{"compound": "Sc3NiRu2In3", "space_group": "P-62m", "method": "r²SCAN", "electron occupation of the 3d subshell per scandium atom": 1.8, "occupied Sc 3d band center relative to the Fermi level [eV]": -1.81, "electron occupation of the 3d subshell per nickel atom": 8.9, "occupied Ni 3d band center relative to the Fermi level [eV]": -1.73, "electron occupation of the 4d subshell per ruthenium atom": 7.6, "occupied Ru 4d band center relative to the Fermi level [eV]": -1.74}
{"compound": "FeTa2O6", "space_group": "P42/mnm", "method": "r2SCAN+U", "pressure derivative of the band gap [meV/GPa]": -16.2, "calculated volume deformation potential of the band gap a_V [eV]": 3.31, "calculated volume deformation potential of the minimum direct band gap [eV]": 3.09, "fractional change in magnetic moment per fractional change in volume": 0.07, "bulk modulus [GPa]": 205}
{"compound": "double perovskite strontium copper tungstate", "system": "+0.75% (100) biaxial strain", "method": "PBEsol", "electronic DOS in a window of about ±0.2 eV centered on the Fermi energy [states/eV per atom]": 0.305, "strain energy per atom [meV per atom]": 0.786, "average in-plane normal stress (+ tensile, − compressive) [GPa]": 1.673}
{"compound": "Ca3Pd4Bi2", "space_group": "C2/m", "method": "r²SCAN", "maximum ρλ over the transport axes [×10⁻¹⁶ Ω m²]": 272}
{"compound": "Ca2Mg2As2O", "space_group": "I4/mmm", "method": "r2SCAN+rVV10", "compression modulus [GPa]": 73}
{"compound": "Pm-3m Sr3BiN(100)/Pnma BaCO3(101) heterojunction", "method": "r2SCAN+rVV10 with HSE06 band edges", "valence-band edge of Sr3BiN above that of BaCO3 [eV]": 4.12, "conduction-band edge of Sr3BiN above that of BaCO3 [eV]": -1.42}
{"compound": "Sr3V1.75Ti0.25O7", "space_group": "I4/mmm", "system": "disordered solid solution", "method": "HSE06", "calculated VBM–CBM gap [eV]": 2.28}
{"compound": "barium molybdate (BaMoO4)", "space_group": "I41/amd", "system": "(101) face, top layer Ba, then 2 O", "method": "r²SCAN", "occupied surface-state energy referenced to the valence band top [eV]": 0.15, "average surface stress (f_xx + f_yy)/2 (positive in tension) [N/m]": 0.3}